{"compound": "In4 Mg2 Sc1", "space_group": "Cmmm", "method": "r2SCAN", "elastic shear modulus [GPa]": 26.7, "elastic modulus (E) [GPa]": 68.5, "transverse contraction ratio": 0.28, "ρ [g/cm3]": 5.38, "bulk modulus (K) [GPa]": 52.1, "universal anisotropy index A^U": 0.38}
{"compound": "Ba3 In2 Pt7", "space_group": "R-3m", "method": "r2SCAN", "optical dielectric constant (real part, 633 nm)": -2.1, "imaginary part of the dielectric function at 633 nm": 21}
{"compound": "N6 Rb1 Ti2 W3", "space_group": "P-6m2", "method": "r2SCAN", "E_f [eV per atom]": -0.81}
{"compound": "B1 Bi3 O9 Te1", "space_group": "P63", "method": "r2SCAN", "ρ [g/cm3]": 7.67, "energy relative to competing phases [meV per atom]": -25, "cohesive energy Ec [eV per atom]": 4.47}
{"compound": "Ca1 F6 Mn1", "space_group": "Fm-3m", "method": "r2SCAN+U shifted to the HSE06 gap", "long-wavelength refractive index": 1.47, "high-frequency dielectric constant ε∞": 2.17, "RI at 589 nm": 1.49, "Abbe number": 39, "direct absorption edge (α = 1 μm⁻¹) [eV]": 6.36, "calculated E_onset − Eg [eV]": 0.85}
{"compound": "rhombohedral calcium uranate", "system": "electrons in the conduction band", "method": "r2SCAN + SOC", "remark": "The electrons are so heavy that they may hop rather than move in bands, which the calculation assumes", "(PF/τ)_max (300 K) [×10¹⁰ W/(m K² s)]": 20, "(PF/τ)_max (600 K) [×10¹⁰ W/(m K² s)]": 21, "(PF/τ)_max (900 K) [×10¹⁰ W/(m K² s)]": 19}
{"compound": "Ni1 Ru4 V3", "space_group": "I4/mmm", "method": "PBEsol", "E_f [eV per atom]": -0.19}
{"compound": "Zr2Fe", "space_group": "I4/mcm", "method": "r2SCAN", "elastic shear modulus [GPa]": 18.5, "elastic modulus (E) [GPa]": 52.3, "transverse contraction ratio": 0.41, "ρ [g/cm3]": 6.94, "bulk modulus (K) [GPa]": 101, "universal anisotropy index A^U": 0.51}
{"compound": "chalcopyrite silver aluminum sulfide", "space_group": "I-42d", "method": "HSE06+BSE", "BSE refractive index at 589 nm": 2.487, "observed": "refractive index = 2.3 (chalcopyrite)"}
{"compound": "Au12 Ge1 (001)", "space_group": "Im-3", "system": "d_slab = 11.5 Å", "method": "HSE06", "remark": "doubtful", "electronic DOS in a window of about ±0.2 eV centered on the Fermi energy [states/eV per atom]": 0.306}
{"compound": "Br6 Cd1 In1 Tl1 (11-20)", "space_group": "P312", "system": "d_slab = 10.5 Å", "method": "LDA", "calculated minimum direct band gap [eV]": 2.758}
{"compound": "Fe1 Ge8 Y4", "space_group": "Pmm2", "method": "r2SCAN", "relative change in magnetic moment per unit volumetric strain, (dM/M)/(dV/V)": 0.78, "bulk modulus (K) [GPa]": 78.0}
{"compound": "Ba2 Li1 Si3", "space_group": "Fddd", "method": "HSE06 + SOC", "carrier concentration n = p in the undoped material at 300 K [cm⁻³]": 1e+17, "carrier concentration n = p in the undoped material at 600 K [cm⁻³]": 9.3e+18, "carrier concentration n = p in the undoped material at 900 K [cm⁻³]": 5.5e+19}
{"compound": "Cd1 In1 Y2", "space_group": "Fm-3m", "method": "r2SCAN", "ρ [g/cm3]": 6.41, "energy relative to competing phases [meV per atom]": -6, "cohesive energy Ec [eV per atom]": 3.45, "total DOS at the Fermi energy [per eV per atom]": 0.77}
{"compound": "Ho1 Pd1 Sn1", "space_group": "Pnma", "method": "r2SCAN", "holmium 5d occupation number per atom": 2.0, "occupied Ho 5d band center relative to the Fermi level [eV]": -2.41, "palladium 4d occupation number per atom": 9.3, "occupied Pd 4d band center relative to the Fermi level [eV]": -3.41, "tin 5s occupation number per atom": 1.3, "occupied Sn 5s band center relative to the Fermi level [eV]": -7.88}
{"compound": "At3 Cs2 Na1", "space_group": "P-3m1", "method": "LDA", "mean atomic volume [Å3/atom]": 47.6}
{"compound": "C1 Fe1 Y2 Zn1", "space_group": "P4/mmm", "system": "uniaxially strained by +1.2% along [110]", "method": "PET-OMat-S (machine-learned potential)", "lowest optical-branch frequency at the BZ center (negative for an imaginary mode) [1/cm]": 46.78}
{"compound": "RaZnCm2S5", "space_group": "I4/mcm", "method": "r2SCAN", "max. atomic-sphere spin moment ms [μB]": 6.70, "splitting between spin-up and spin-down bands averaged over the top 1 eV of filled states [eV]": 0.033, "average spin splitting in the lowest 1 eV of unoccupied states [eV]": 0.020, "energy by which the best altermagnetic configuration is favored over the best non-altermagnetic one [meV per magnetic atom]": 0.0}
{"compound": "Co2 In1 O6 Sn1", "space_group": "R3", "method": "HSE06", "largest absolute integrated magnetization in any Co atomic sphere [μB]": 2.58}
{"compound": "copper(II) sulfide (CuS)", "space_group": "Fm-3m", "method": "HSE06", "calculated energy band gap [eV]": 0.00}
{"compound": "Al1 P1 S2 Se2", "space_group": "P222", "method": "r2SCAN+rVV10 and r2SCAN", "conduction-band Fröhlich electron–phonon coupling constant": 0.880, "electron-polaron binding energy Eb [meV]": 44, "electron polaron effective mass [m0]": 1.4, "Frohlich coupling strength for holes": 0.984, "E_bind of the hole polaron [meV]": 49, "polaronic hole mass [m0]": 1.7}
{"compound": "NbSn3S2Se6", "space_group": "P2/m", "system": "-1% uniaxial strain along [001]", "method": "LDA", "calculated energy band gap [eV]": 0.00}
{"compound": "Ag3 Au1 S2", "space_group": "R32", "method": "r2SCAN", "shortest Au–S distance [Å]": 2.30, "shortest Ag–S distance [Å]": 2.41}
{"compound": "PtCoO2", "space_group": "R-3m", "system": "+2.25% shear strain between [0001] and [11-20]", "method": "r2SCAN+SOC", "electronic DOS in a window of about ±0.2 eV centered on the Fermi energy [states/eV per atom]": 0.114, "strain energy Es [meV per atom]": 1.397, "τ [GPa]": 1.943}